Calculated properties

Task: estimate the r2SCAN result for AgBiF6Rb2 [P2_1/c].
Answer: r2SCAN gap without the coupling 3.25 eV